compound, space group, case, experiment, method, remark, result
Al3BN2P2, P-4m2, at 12 GPa, -, PBEsol, -, lowest optical-branch frequency at the BZ center (negative for an imaginary mode) 117.6 1/cm
ordered MnRh2Ga0.5Al0.5, P4/mmm, -, -, r2SCAN, -, elastic constant C11 337 GPa; elastic constant C12 99.1 GPa; elastic constant C13 160 GPa; elastic constant C33 277 GPa; elastic constant C44 119 GPa; elastic constant C66 58.3 GPa
Nd2Te3, Pnma, "(001) surface, outermost layer half a plane of Nd, subsurface Te", -, r2SCAN+rVV10, -, surface energy γ 0.74 J m⁻²
CdCN2, I-42d, -, -, PBEsol, -, lowest optical-branch frequency at the BZ center (negative for an imaginary mode) 29.18 1/cm
orthorhombic FeB(001) on top of rutile-type IrO2(101), -, -, -, r2SCAN+rVV10, -, work per unit area to separate the interface into two free surfaces 3.35 J m⁻²; smallest cross-interface atomic separation 1.36 Å; work function of FeB minus that of IrO2 -0.669 eV
Mn2Co, Cmcm, -, -, r2SCAN, -, ρλ along the worst axis 130 ×10⁻¹⁶ Ω m²
Sc6Ni5, Immm, "(011) surface, spin-paired calculation", -, r2SCAN, -, surface energy γ 1.47 J m⁻²
Ca2Rh5GaP2, P4/mbm, -, -, r2SCAN, -, plasma energy ħω_p 3.27 eV; Fermi velocity vF (rms) 4.91 ×10⁵ m/s; ρλ 23.3 ×10⁻¹⁶ Ω m²; minimum plasma energy ħω_p 1.86 eV; maximum plasma frequency 5.02 eV; product of resistivity and electron mean free path along the most favourable axis 10.4 ×10⁻¹⁶ Ω m²
Ba8Bi5Se, I-4, -, -, r2SCAN+rVV10, -, calculated band gap with SOC 0.00 eV
B27 TiSi, -, -, -, r2SCAN, -, ρλ along the worst axis 33.1 ×10⁻¹⁶ Ω m²
La4Zn4As3P, Imm2, -, -, HSE06, -, formation energy per atom -0.97 eV per atom
Bi(0001) bonded to ZnWO4(010), -, -, -, r2SCAN+rVV10 with HSE06 band edges, -, n-type Schottky barrier height 0.82 eV
Ce4Ni6Al23, C2/m, "(20-1) surface, outermost layer Al, subsurface CeNi, Al and Ce", -, r2SCAN, -, work function φ 3.40 eV
Hf12Al3Sn, P4/mmm, -, -, r2SCAN, -, average partial charge on hafnium by Bader partitioning 0.36 e; average partial charge on aluminum by Bader partitioning -0.94 e; average partial charge on tin by Bader partitioning -1.52 e
ScHf4Rh5, P4/mmm, -, -, r2SCAN, -, hyperbolic bandwidth 0.00 eV; average interband contribution to Im(ε) in the 800–2500 nm range 16
TlCuThSe3, Cmcm, H at an interstitial site, -, HSE06, -, (+/−) transition level above the valence band 0.97 eV; (+/−) transition level below the conduction band 1.29 eV
Co3GeSb5, P2/m, -, -, r2SCAN, -, formation energy per atom -0.03 eV per atom
TaZnAl4, Pmmm, -, -, r2SCAN, -, DOS at EF with SOC 0.30 per eV per atom; spin-orbit-corrected cohesive energy E_coh 4.02 eV per atom
AuBiOSe, P4/nmm, -, -, r2SCAN, -, formation energy per atom -0.58 eV per atom
TaRuNiCu, Pmmm, "Ti substituting for Ta, 1 in 8", -, PBEsol, -, substitutional energy -0.65 eV
amorphous 81SiO2·16.1Nb2O5·3La2O3, -, -, -, r2SCAN, a learned potential made the glass, static dielectric constant 6.892
Tb3ONSe2, C2/m, "C substituting for N, in the growth environment that most promotes this defect", -, r2SCAN with HSE06 band edges, -, "E_f(q = 0, EF = E_VBM) 1.91 eV; E_f(q = -1, EF = E_VBM) 3.47 eV"
RbNaS, P4/nmm, Na self-interstitial, -, HSE06, -, (+/0) donor level above the valence band 3.39 eV; donor ionization energy (+/0) 0.08 eV
NiPo2, P-3m1, -, -, r2SCAN+rVV10, -, imaginary part of the interband dielectric function at 3 eV 11; imaginary part of the interband dielectric function at 5 eV 5.2
hexagonal CdTe, -, temperature: 300, "CdTe (F-43m): thermal conductivity = 0.06 W/(cm K) (298 K, approximate value)", Boltzmann equation in r2SCAN, -, "Tr(κL)/3 at 300 K from DFT (r2SCAN) and the Boltzmann transport equation 4.77 W/(m K); lattice thermal conductivity along the least conductive direction at 300 K (BTE, r2SCAN) 4.61 W/(m K); ratio of maximum to minimum directional lattice thermal conductivity at 300 K from the Boltzmann transport equation with the r2SCAN functional 1.10; mean fractional phonon linewidth at T = 300 K from r²SCAN Boltzmann transport calculations 2.64 %; Wigner coherence term as a fraction of the total lattice thermal conductivity at 300 K (r2SCAN, Boltzmann transport) 1.07 %"
Tl2Rh2US6, C2/m, -, -, r2SCAN shifted to the HSE06 gap, -, "n (λ = 589 nm, E at 21° to a) 3.08; refractive index (589 nm, 29° from c) 3.42; refractive index at 589 nm in a direction 25° from the b axis 3.50"
Rh4IrPt7, P-3m1, -, -, r2SCAN, -, unscreened Drude plasma energy 7.16 eV; minimum unscreened plasma energy over polarizations 6.57 eV; localized surface plasmon resonance quality factor −ε1/ε2 at 633 nm 1.2; solar absorptance αs (opaque) 17 %; visible transmittance T_vis at a film thickness of 10 nm 14 %; hyperbolic bandwidth 0.00 eV
LaTaSn, P4/nmm, -, -, r2SCAN, -, first-neighbor distance r(Ta–Sn) 2.92 Å; first-neighbor distance r(La–Sn) 3.21 Å
a-Ge23Si25Te52, -, -, -, r2SCAN with HSE06's shift, "a learned potential made the glass; this method failed a lab check: Tauc gap, between like materials", calculated Tauc gap energy ET 0.822 eV
hexagonal MoS2(0001) on top of tetragonal CuGaSe2(101), -, -, -, r2SCAN+rVV10, -, work per unit area to separate the interface into two free surfaces 0.253 J m⁻²; smallest cross-interface atomic separation 2.28 Å; interface dipole barrier -0.294 eV
Rb2BiWO4(PO4), Ibca, -, -, r2SCAN, -, electron DOS effective mass 2.9 m_e; electron effective density of states (Nc) at 300 K 1.3e+20 per cm³; energy separation to the next conduction band 0.05 eV; hole effective mass 2.2 m_e; density-of-states mass md* for holes 7.7 m_e; effective density of states in the valence band at 300 K 5.3e+20 per cm³
RbTmO2, R-3m, "O self-interstitial, in the growth environment that most promotes this defect", -, r2SCAN with HSE06 band edges, -, "E_f(q = +2, EF = E_VBM) 1.62 eV; E_f(q = +1, EF = E_VBM) 1.32 eV; E_f(q = 0, EF = E_VBM) 2.27 eV; E_f(q = -1, EF = E_VBM) 5.50 eV; E_f(q = -2, EF = E_VBM) 8.75 eV"